First-principles data

## CoRh3Bi4P4 (space group P1)
PBEsol+DMFT results
electronic specific heat coefficient: 4.09 mJ/(mol K²)

## AgAuLa$_4$Ni$_8$Sb$_6$ (space group I$\bar{4}$2m)
PBEsol+DMFT results
electronic specific heat coefficient: 34.24 mJ/(mol K²)

## C$_4$SiTi$_3$ (space group P$\bar{6}$m2)
PBEsol+DMFT results
electronic specific heat coefficient: 2.568 mJ/(mol K²)

## AgMg$_6$Sr$_2$Zn (space group R$\bar{3}$m)
r2SCAN results
energy above the hull (EAH): 88 meV atom⁻¹
E$_{coh}$: 1.88 eV atom⁻¹
D(E$_F$): 0.48 per eV per atom
bare electronic specific heat coefficient γ: 11.4 mJ/(mol K²)
density ρ: 2.97 g/cm³

## Ca$_4$Se$_5$Sr (space group C2/m)
r2SCAN+rVV10 results
vibrational entropy at 50 K: 33 J/(mol K)
vibrational entropy at 100 K: 121 J/(mol K)
vibrational entropy at 200 K: 262 J/(mol K)
vibrational entropy at 298 K: 355 J/(mol K)
vibrational entropy at 600 K: 525 J/(mol K)
vibrational entropy at 1000 K: 652 J/(mol K)

## GeN$_2$Ti$_3$ (space group P6$_3$/mmc)
PBEsol+DMFT results
electronic specific heat coefficient: 7.536 mJ/(mol K²)

## CoNi3Si8 (space group Pm-3m)
r2SCAN, quasi-harmonic to first order, at constant pressure, with the electrons' part, if any results
r2SCAN isobaric heat capacity at 300 K: 256 J/(mol K)

## B$_2$CrO$_6$Y (space group R$\bar{3}$)
r2SCAN+U results
vibrational entropy at 50 K: 6 J/(mol K)
vibrational entropy at 100 K: 28 J/(mol K)
vibrational entropy at 200 K: 86 J/(mol K)
vibrational entropy at 298 K: 140 J/(mol K)
vibrational entropy at 600 K: 269 J/(mol K)
vibrational entropy at 1000 K: 383 J/(mol K)

## La$_4$Ni$_2$O$_{12}$TiZr (space group P2$_1$/m)
a learned potential, harmonic, on a structure that the potential relaxed and DFT didn't results
upper edge divided by lower edge of the lowest-frequency gap in the phonon spectrum computed with a machine-learning force field (1 without a gap): 1
E$_{ZP}$ (ML potential): 59.0 meV atom⁻¹
vibrational entropy at 298 K from a machine-learning potential: 428 J/(mol K)

## Hf2TiTe4 (space group C2/m)
r2SCAN+rVV10 results
energy above the hull (EAH): 6 meV atom⁻¹
E$_{coh}$: 4.94 eV atom⁻¹
D(E$_F$): 0.54 per eV per atom
bare electronic specific heat coefficient γ: 8.89 mJ/(mol K²)
density ρ: 8.38 g/cm³
formation energy per atom including spin-orbit coupling: -0.885 eV atom⁻¹

## TiPt4Al (space group Cmmm), +3% biaxial strain in the (001) plane, other dimensions held
PBEsol+DMFT results
electronic specific heat coefficient: 6.822 mJ/(mol K²)

## FePd3Cu (space group Cmcm)
r2SCAN results
energy above the hull (EAH): 0.0 meV atom⁻¹
E$_{coh}$: 4.34 eV atom⁻¹
D(E$_F$): 0.44 per eV per atom
bare electronic specific heat coefficient γ: 5.20 mJ/(mol K²)
density ρ: 10.55 g/cm³

## CrK$_3$O$_4$ (space group Fmm2)
r2SCAN+U results
vibrational entropy at 50 K: 23.2 J/(mol K)
vibrational entropy at 100 K: 73.6 J/(mol K)
vibrational entropy at 200 K: 157.6 J/(mol K)
vibrational entropy at 298 K: 219.2 J/(mol K)
vibrational entropy at 600 K: 343.2 J/(mol K)
vibrational entropy at 1000 K: 440.8 J/(mol K)

## AsClILa$_2$ (space group P3m1)
r2SCAN+rVV10 results
energy above the hull (EAH): 7 meV atom⁻¹
E$_{coh}$: 4.92 eV atom⁻¹
D(E$_F$): 0.35 per eV per atom
bare electronic specific heat coefficient γ: 4.10 mJ/(mol K²)
density ρ: 5.21 g/cm³
formation energy per atom including spin-orbit coupling: -2.055 eV atom⁻¹

## AgAuTe (space group C2/m)
r2SCAN+rVV10 results
energy above the hull (EAH): 21 meV atom⁻¹
E$_{coh}$: 3.22 eV atom⁻¹
D(E$_F$): 0.11 per eV per atom
bare electronic specific heat coefficient γ: 0.78 mJ/(mol K²)
density ρ: 9.90 g/cm³
formation energy per atom including spin-orbit coupling: -0.045 eV atom⁻¹

## Sc$_6$Se$_5$Si (space group C2/m)
r2SCAN, harmonic results
upper bound over lower bound of the lowest forbidden phonon frequency range (DFT-r2SCAN, 1 if there is none): 1.61
zero-point energy E$_{ZP}$ from r2SCAN phonons: 33.9 meV atom⁻¹
vibrational entropy S$_{vib}$ at 298 K (r2SCAN): 374 J/(mol K)